Calculated properties

Crystal & Space group & Functional & Volume of the conventional unit cell (8 atoms) [Å³] \\
\hline
Al₂NP & Pmn2₁ & PBEsol & 116.5 \\